DFT results

formula  space group  functional  smallest vertical gap relative to the band gap E$_{g}$, both from DD-r2SCANH [eV]
orthorhombic AlMg$_{2}$AsN$_{4}$  Pmn2$_{1}$  DD-r2SCANH with spin-orbit coupling  0.02
cubic IrAsSe  P2$_{1}$3  DD-r2SCANH with spin-orbit coupling  0.43